Within r2SCAN+rVV10, Ba2SrBi2 (space group No. 36) is found to have an electron density-of-states effective mass of 0.41 mₑ, an effective density of states in the conduction band at 300 K of 6.5e+18 cm⁻³, a gap to the next-higher conduction band of 0.61 eV, a hole effective mass of 0.74 mₑ, a hole density-of-states effective mass of 0.84 mₑ and an effective DOS Nv (T = 300 K) of 1.9e+19 cm⁻³. C7H9BrCuN (space group No. 15) was studied in r2SCAN+rVV10, where its electron density-of-states effective mass equals 1.8 mₑ, its effective density of states in the conduction band at 300 K equals 6e+19 cm⁻³, its gap to the next-higher conduction band equals 0.25 eV, its hole effective mass equals 8.1 mₑ, its hole density-of-states effective mass equals 10 mₑ and its effective DOS Nv (T = 300 K) equals 8.3e+20 cm⁻³. Sr7CaRh2O12 (space group No. 155) was studied in r2SCAN meta-GGA, where its electron density-of-states effective mass equals 5.6 mₑ, its effective density of states in the conduction band at 300 K equals 3.4e+20 cm⁻³, its CB1–CB2 separation within the CBM spin channel equals 0.00 eV, its energy of the opposite-spin conduction band minimum above the CBM equals 2.29 eV, its hole effective mass equals 2.8 mₑ and its hole density-of-states effective mass equals 3.7 mₑ. KPaUO6 (space group No. 74) was studied in r2SCAN meta-GGA, where its electron density-of-states effective mass equals 19 mₑ, its effective density of states in the conduction band at 300 K equals 2e+21 cm⁻³, its gap to the next-higher conduction band equals 0.00 eV, its hole effective mass equals 2.5 mₑ, its hole density-of-states effective mass equals 3.4 mₑ and its effective DOS Nv (T = 300 K) equals 1.5e+20 cm⁻³. NiTeO4 (space group No. 74) was studied in r2SCAN+U, where its electron density-of-states effective mass equals 0.59 mₑ, its effective density of states in the conduction band at 300 K equals 1.1e+19 cm⁻³, its CB1–CB2 separation within the CBM spin channel equals 0.91 eV, its hole effective mass equals 3.2 mₑ, its hole density-of-states effective mass equals 8.3 mₑ and its effective DOS Nv (T = 300 K) equals 6e+20 cm⁻³. Within r2SCAN+rVV10, KLiZrCl6 (space group P-31c) is found to have an electron density-of-states effective mass of 13 mₑ, an effective density of states in the conduction band at 300 K of 1.2e+21 cm⁻³, a gap to the next-higher conduction band of 0.00 eV, a hole effective mass of 17 mₑ, a hole density-of-states effective mass of 28 mₑ and an effective DOS Nv (T = 300 K) of 3.7e+21 cm⁻³. Within r2SCAN meta-GGA, GdAgSeS (space group No. 4) is found to have an electron density-of-states effective mass of 0.42 mₑ, an effective density of states in the conduction band at 300 K of 6.8e+18 cm⁻³, a CB1–CB2 separation within the CBM spin channel of 0.24 eV, a hole effective mass of 0.65 mₑ, a hole density-of-states effective mass of 0.63 mₑ and an effective DOS Nv (T = 300 K) of 1.2e+19 cm⁻³. Within r2SCAN meta-GGA, La2Ag2O2TeSe (space group No. 99) is found to have an electron density-of-states effective mass of 0.31 mₑ, an effective density of states in the conduction band at 300 K of 4.4e+18 cm⁻³, a gap to the next-higher conduction band of 0.75 eV, a hole effective mass of 0.57 mₑ, a hole density-of-states effective mass of 1.8 mₑ and an effective DOS Nv (T = 300 K) of 6e+19 cm⁻³. RaMnSbF (space group No. 129) was studied in r2SCAN+rVV10, where its electron density-of-states effective mass equals 3.6 mₑ, its effective density of states in the conduction band at 300 K equals 1.7e+20 cm⁻³, its CB1–CB2 separation within the CBM spin channel equals 0.00 eV, its hole effective mass equals 0.58 mₑ, its hole density-of-states effective mass equals 3.0 mₑ and its effective DOS Nv (T = 300 K) equals 1.3e+20 cm⁻³. Within r2SCAN meta-GGA, MgPaUO6 (space group P-31c) is found to have an electron density-of-states effective mass of 21 mₑ, an effective density of states in the conduction band at 300 K of 2.3e+21 cm⁻³, a CB1–CB2 separation within the CBM spin channel of 0.00 eV, an energy of the opposite-spin conduction band minimum above the CBM of 0.01 eV, a hole density-of-states effective mass of 35 mₑ and an effective DOS Nv (T = 300 K) of 5.2e+21 cm⁻³. Within r2SCAN meta-GGA, LiAgPb2F6 (space group R-3) is found to have an electron density-of-states effective mass of 2.1 mₑ, an effective density of states in the conduction band at 300 K of 7.6e+19 cm⁻³, a gap to the next-higher conduction band of 0.75 eV, a hole effective mass of 20 mₑ, a hole density-of-states effective mass of 30 mₑ and an effective DOS Nv (T = 300 K) of 4.1e+21 cm⁻³. PtP4F12 (space group No. 217) was studied in r2SCAN+rVV10, where its electron density-of-states effective mass equals 14 mₑ, its effective density of states in the conduction band at 300 K equals 1.4e+21 cm⁻³, its gap to the next-higher conduction band equals 0.01 eV, its hole effective mass equals 4.6 mₑ, its hole density-of-states effective mass equals 15 mₑ and its effective DOS Nv (T = 300 K) equals 1.4e+21 cm⁻³. Rb4RhO4 (space group No. 87) was studied in r2SCAN meta-GGA, where its electron density-of-states effective mass equals 23 mₑ, its effective density of states in the conduction band at 300 K equals 2.7e+21 cm⁻³, its CB1–CB2 separation within the CBM spin channel equals 0.00 eV, its hole effective mass equals 46 mₑ, its hole density-of-states effective mass equals 17 mₑ and its effective DOS Nv (T = 300 K) equals 1.7e+21 cm⁻³. NaBaTbWO6 (space group No. 216) was studied in r2SCAN meta-GGA, where its electron density-of-states effective mass equals 2.9 mₑ, its effective density of states in the conduction band at 300 K equals 1.2e+20 cm⁻³, its gap to the next-higher conduction band equals 0.12 eV, its hole effective mass equals 2.5 mₑ, its hole density-of-states effective mass equals 9.8 mₑ and its effective DOS Nv (T = 300 K) equals 7.6e+20 cm⁻³. Within r2SCAN meta-GGA, TlCuZrSe2S (space group No. 63) is found to have an electron density-of-states effective mass of 0.87 mₑ, an effective density of states in the conduction band at 300 K of 2e+19 cm⁻³, a gap to the next-higher conduction band of 0.04 eV, a hole effective mass of 0.61 mₑ, a hole density-of-states effective mass of 1.7 mₑ and an effective DOS Nv (T = 300 K) of 5.7e+19 cm⁻³. Within r2SCAN meta-GGA, Ca2(HF)2(AsF6)(HF2)2F (space group No. 95) is found to have an electron density-of-states effective mass of 1.3 mₑ, an effective density of states in the conduction band at 300 K of 3.9e+19 cm⁻³, a gap to the next-higher conduction band of 0.00 eV, a hole effective mass of 26 mₑ, a hole density-of-states effective mass of 15 mₑ and an effective DOS Nv (T = 300 K) of 1.4e+21 cm⁻³. Sr3Fe2O5Cl2 (space group No. 139) was studied in r2SCAN+U, where its electron density-of-states effective mass equals 33 mₑ, its effective density of states in the conduction band at 300 K equals 4.7e+21 cm⁻³, its CB1–CB2 separation within the CBM spin channel equals 0.00 eV, its hole effective mass equals 1.0 mₑ, its hole density-of-states effective mass equals 4.3 mₑ and its effective DOS Nv (T = 300 K) equals 2.3e+20 cm⁻³. Within r2SCAN meta-GGA, Ag2VO2(AsO4) (space group No. 2) is found to have an electron density-of-states effective mass of 6.9 mₑ, an effective density of states in the conduction band at 300 K of 4.5e+20 cm⁻³, a gap to the next-higher conduction band of 0.18 eV, a hole effective mass of 5.2 mₑ, a hole density-of-states effective mass of 8.2 mₑ and an effective DOS Nv (T = 300 K) of 5.9e+20 cm⁻³. Within r2SCAN+rVV10, C8H11N3O3S (space group No. 2) is found to have an electron density-of-states effective mass of 10 mₑ, an effective density of states in the conduction band at 300 K of 8.3e+20 cm⁻³, a gap to the next-higher conduction band of 0.01 eV, a hole effective mass of 16 mₑ, a hole density-of-states effective mass of 9.9 mₑ and an effective DOS Nv (T = 300 K) of 7.8e+20 cm⁻³. Within r2SCAN meta-GGA, SrGe2B2O8 (space group No. 62) is found to have an electron density-of-states effective mass of 0.53 mₑ, an effective density of states in the conduction band at 300 K of 9.6e+18 cm⁻³, a gap to the next-higher conduction band of 1.18 eV, a hole effective mass of 19 mₑ, a hole density-of-states effective mass of 15 mₑ and an effective DOS Nv (T = 300 K) of 1.5e+21 cm⁻³. Li7UO6 (space group No. 146) was studied in r2SCAN+U, where its electron density-of-states effective mass equals 2.4 mₑ, its effective density of states in the conduction band at 300 K equals 9.4e+19 cm⁻³, its CB1–CB2 separation within the CBM spin channel equals 0.10 eV, its energy of the opposite-spin conduction band minimum above the CBM equals 0.11 eV, its hole density-of-states effective mass equals 26 mₑ and its effective DOS Nv (T = 300 K) equals 3.4e+21 cm⁻³. Within r2SCAN+rVV10, GeSeCl2 (space group No. 52) is found to have an electron density-of-states effective mass of 1.6 mₑ, an effective density of states in the conduction band at 300 K of 5.3e+19 cm⁻³, a gap to the next-higher conduction band of 0.00 eV, a hole effective mass of 2.7 mₑ, a hole density-of-states effective mass of 6.2 mₑ and an effective DOS Nv (T = 300 K) of 3.9e+20 cm⁻³. NaLi3TiS4 (space group No. 215) was studied in r2SCAN meta-GGA, where its electron density-of-states effective mass equals 8.0 mₑ, its effective density of states in the conduction band at 300 K equals 5.6e+20 cm⁻³, its gap to the next-higher conduction band equals 0.00 eV, its hole effective mass equals 1.9 mₑ, its hole density-of-states effective mass equals 4.8 mₑ and its effective DOS Nv (T = 300 K) equals 2.7e+20 cm⁻³. Within r2SCAN+U, MnVO4 (space group No. 63) is found to have an electron density-of-states effective mass of 4.6 mₑ, an effective density of states in the conduction band at 300 K of 2.5e+20 cm⁻³, a CB1–CB2 separation within the CBM spin channel of 0.71 eV, a hole effective mass of 1.8 mₑ, a hole density-of-states effective mass of 2.2 mₑ and an effective DOS Nv (T = 300 K) of 8.4e+19 cm⁻³. Within r2SCAN+U, NaAc3Co2O9 (space group No. 150) is found to have an electron density-of-states effective mass of 2.3 mₑ, an effective density of states in the conduction band at 300 K of 8.5e+19 cm⁻³, a CB1–CB2 separation within the CBM spin channel of 0.45 eV, a hole effective mass of 3.5 mₑ, a hole density-of-states effective mass of 2.7 mₑ and an effective DOS Nv (T = 300 K) of 1.1e+20 cm⁻³. C13H20O4 (space group No. 5) was studied in r2SCAN+rVV10, where its electron density-of-states effective mass equals 14 mₑ, its effective density of states in the conduction band at 300 K equals 1.3e+21 cm⁻³, its gap to the next-higher conduction band equals 0.04 eV, its hole effective mass equals 7.2 mₑ, its hole density-of-states effective mass equals 6.5 mₑ and its effective DOS Nv (T = 300 K) equals 4.2e+20 cm⁻³. Within r2SCAN+rVV10, BaEuI2Br2 (space group P2/c) is found to have an electron density-of-states effective mass of 0.53 mₑ, an effective density of states in the conduction band at 300 K of 9.6e+18 cm⁻³, a CB1–CB2 separation within the CBM spin channel of 0.02 eV, an energy of the opposite-spin conduction band minimum above the CBM of 0.10 eV, a hole density-of-states effective mass of 38 mₑ and an effective DOS Nv (T = 300 K) of 5.8e+21 cm⁻³. Ba4CoNbO8 (space group No. 65) was studied in r2SCAN+U, where its electron density-of-states effective mass equals 20 mₑ, its effective density of states in the conduction band at 300 K equals 2.2e+21 cm⁻³, its CB1–CB2 separation within the CBM spin channel equals 0.00 eV, its hole effective mass equals 4.3 mₑ, its hole density-of-states effective mass equals 3.8 mₑ and its effective DOS Nv (T = 300 K) equals 1.9e+20 cm⁻³. Within r2SCAN meta-GGA, Ba3NdIrO6 (space group No. 167) is found to have an electron density-of-states effective mass of 2.4 mₑ, an effective density of states in the conduction band at 300 K of 9.3e+19 cm⁻³, a gap to the next-higher conduction band of 0.43 eV, a hole effective mass of 4.6 mₑ, a hole density-of-states effective mass of 8.0 mₑ and an effective DOS Nv (T = 300 K) of 5.7e+20 cm⁻³. Y3Si5ON9 (space group Pbcm) was studied in r2SCAN meta-GGA, where its electron density-of-states effective mass equals 1.1 mₑ, its effective density of states in the conduction band at 300 K equals 2.7e+19 cm⁻³, its gap to the next-higher conduction band equals 0.06 eV, its hole effective mass equals 1.0 mₑ, its hole density-of-states effective mass equals 1.0 mₑ and its effective DOS Nv (T = 300 K) equals 2.5e+19 cm⁻³. Rb3Pm3PaS8 (space group No. 166) was studied in r2SCAN+rVV10, where its electron density-of-states effective mass equals 0.49 mₑ, its effective density of states in the conduction band at 300 K equals 8.6e+18 cm⁻³, its CB1–CB2 separation within the CBM spin channel equals 0.20 eV, its energy of the opposite-spin conduction band minimum above the CBM equals 0.08 eV, its hole density-of-states effective mass equals 8.6 mₑ and its effective DOS Nv (T = 300 K) equals 6.3e+20 cm⁻³. CsAgZrSeS2 (space group P21/m) was studied in r2SCAN+rVV10, where its electron density-of-states effective mass equals 1.3 mₑ, its effective density of states in the conduction band at 300 K equals 3.7e+19 cm⁻³, its gap to the next-higher conduction band equals 0.15 eV, its hole effective mass equals 0.78 mₑ, its hole density-of-states effective mass equals 1.6 mₑ and its effective DOS Nv (T = 300 K) equals 5e+19 cm⁻³.